Simulation summary

At the r2SCAN+U level, orthorhombic Fe₂MgO₅ (#63) (T = 600 K) shows a phonon frequency below which 50% of the heat is carried of 83 cm-1 and a phonon frequency below which 90% of the heat is carried of 276 cm-1.

According to r2SCAN+rVV10, rhombohedral PuAg₂KCl₆ (#148) has an energy above hull (E_hull) of 71 meV/atom, an E_coh per atom of 3.57 eV per atom, a mass density of 4.19 g/cm3 and a ΔHf (incl. SOC) of -1.671 eV per atom.

At the PET-OMat-S (machine-learned potential) level, trigonal Ag₂SrSe₂ (#164) shows a lowest ω_opt(Γ) (< 0 if imaginary) of 44.49 cm-1.

At the HSE06 level, BaCa3Se4 (Cmmm) shows an elastic Debye temperature θD of 290.1 K.

According to r²SCAN, tetragonal TaIrO₄ (#109) has a volume per atom of 11.3 A^3/atom.

According to r²SCAN, rhombohedral Cu₅Ca (#155) has a modulus of rigidity (G) of 10.9 GPa, a Young's modulus of 31.5 GPa, a lateral contraction ratio ν of 0.44, a mass density of 7.01 g/cm3, a bulk modulus of 89.0 GPa and a universal anisotropy index (5G_V/GR + KV/KR − 6) of 9.6.

According to r²SCAN, NiRh4Zn5 (P4/mmm) has an elastic modulus c11 of 256 GPa, an elastic modulus c12 of 158 GPa, an elastic modulus c13 of 156 GPa, an elastic modulus c33 of 262 GPa, an elastic modulus c44 of 112 GPa and an elastic modulus c66 of 115 GPa.

According to r2SCAN+rVV10, from the Fermi surface, orthorhombic SnAu₂Sr₂ (#71) has an average Drude plasma frequency of 3.66 eV.